DFT results

Calculations on ZrSi₄C₅ (space group R3m, No. 160) with MACE-MPA-0 (machine-learned potential) yield a conventional cell volume (hexagonal axes) of 350.9 Å³ and a number of formula units Z of 3.
Calculations on Y₄CSeS (space group Imma, No. 74) with PET-MAD-S 1.6 (machine-learned potential) yield a conventional cell volume of 669.9 Å³ and a number of formula units Z of 4.
Calculations on Ru₂Co₂Cu₂AlGa (space group P4mm, No. 99) with PET-OMat-S (machine-learned potential) yield a conventional cell volume of 100.1 Å³, a number of formula units Z of 1 and a volume per atom of 12.51 Å³.
Calculations on CdY₂Ag (space group P4/mmm, No. 123) with r²SCAN yield a conventional cell volume of 99.80 Å³, a number of formula units Z of 1 and a volume per atom of 24.95 Å³.
Calculations on DyPaNi2B8 (space group Imm2) with r²SCAN yield a conventional cell volume of 479.5 Å³ and a number of atoms in the cell of 48.
With r²SCAN, we obtain for HfNi5 (space group Cmmm) a conventional cell volume of 142.7 Å³, a number of formula units Z of 2 and a volume per atom of 11.89 Å³.
With r²SCAN, we obtain for ScHf10N12 (space group C2/m) a conventional cell volume (46 atoms) of 548.8 Å³ and a volume per atom of 11.93 Å³.
With GGA-PBEsol, we obtain for HfTiNbWN₄ (space group P2/m, No. 10) a conventional cell volume of 82.30 Å³ and a number of atoms in the cell of 8.
Calculations on ZrPdSi (space group F4̄3m, No. 216) with GGA-PBEsol yield a conventional cell volume (12 atoms) of 219.8 Å³.
Calculations on La₄CoIn (space group F4̄3m, No. 216) with LDA yield a conventional cell volume of 2555 Å³ and a number of atoms in the cell of 96.
Calculations on TiOs₂Sn (space group Fm3̄m, No. 225) with r²SCAN yield a conventional cell volume of 248.7 Å³ and a number of formula units Z of 4.
Calculations on rock-salt strontium sulphide with LDA yield a conventional cell volume of 206.8 Å³ and a number of atoms in the cell of 8.
Calculations on Na₂La₂O₃Se (space group Imm2, No. 44) with PBE+D3(BJ) yield a conventional cell volume of 344.5 Å³ and a number of formula units Z of 2.
Calculations on Sc₂InAlN₄ (space group P2/m, No. 10) with MACE-MPA-0+D3(BJ) (machine-learned potential) yield a conventional cell volume of 86.18 Å³, a number of atoms in the cell of 8 and a volume per atom of 10.77 Å³.
With GFN1-xTB (tight binding), we obtain for 3R-tungsten(IV) selenide (space group R3m, No. 160) (remark: doubtful: it relaxed to a cell whose proportions differ from the given one's by over 8%) a conventional cell volume (hexagonal axes) of 168.7 Å³ and a number of formula units Z of 3.
With SCAN, we obtain for B2 CoHf a conventional cell volume (Z = 1) of 31.09 Å³ and a volume per atom of 15.55 Å³.
With GGA-PBEsol, we obtain for PdInSn2 (space group P-3m1) a conventional cell volume (Z = 1) of 94.02 Å³.
With vdW-DF3-opt2, we obtain for Zr₂TeSe₃ (space group Cm, No. 8) a conventional cell volume of 270.6 Å³ and a number of formula units Z of 2.
Calculations on Mo₃AsP₂ (space group R32, No. 155) with r²SCAN yield a conventional cell volume (hexagonal axes) of 270.2 Å³ and a number of formula units Z of 3.
With HSE, we obtain for Mg3CoMn6O16 (space group P3m1) (remark: not the ground state) a conventional cell volume (26 atoms) of 263.3 Å³ and a volume per atom of 10.13 Å³.
With PET-OMat-S (machine-learned potential), we obtain for Ir2Cu2Ni (space group R-3m) a conventional cell volume (hexagonal axes, 15 atoms) of 195.2 Å³ and a volume per atom of 13.01 Å³.
With r²SCAN, we obtain for HfOs (space group Pm-3m) a conventional cell volume of 34.04 Å³, a number of atoms in the cell of 2 and a volume per atom of 17.02 Å³.
Calculations on Rh₅Co (space group P4/mmm, No. 123) with r²SCAN (remark: doubtful) yield a conventional cell volume (6 atoms) of 80.13 Å³.
With r2SCAN+rVV10, we obtain for TlInF₆ (space group R3̄, No. 148) a conventional cell volume (hexagonal axes, Z = 3) of 346.3 Å³.
With r²SCAN, we obtain for ThGeTe (space group I4/mmm, No. 139) a conventional cell volume of 329.2 Å³ and a number of formula units Z of 4.
Calculations on Ta₅NbRu₆ (space group C2/m, No. 12) with r²SCAN yield a conventional cell volume of 380.4 Å³, a number of atoms in the cell of 24 and a volume per atom of 15.85 Å³.
Calculations on LiGaSeS (space group I2₁2₁2₁, No. 24) with SevenNet-l3i5+D3(BJ) (machine-learned potential) yield a conventional cell volume (Z = 4) of 335.3 Å³.
Calculations on CuIn₂BiSe₂ (space group I4̄m2, No. 119) with LDA yield a conventional cell volume of 335.7 Å³, a number of formula units Z of 2 and a volume per atom of 27.97 Å³.
With MS-B86bl, we obtain for Ag₃Al₅ (space group P4mm, No. 99) a conventional cell volume of 131.6 Å³ and a number of formula units Z of 1.
With r2SCAN+rVV10, we obtain for CrSeI (space group P3̄m1, No. 164) a conventional cell volume of 155.4 Å³, a number of atoms in the cell of 6 and a volume per atom of 25.90 Å³.
With HISS+SOC, we obtain for LiAu₂Sn (space group Fm3̄m, No. 225) a conventional cell volume of 284.0 Å³ and a number of formula units Z of 4.
Calculations on Ti₂GeSi (space group P2₁/m, No. 11) with GGA-PBEsol yield a conventional cell volume of 120.4 Å³ and a number of formula units Z of 2.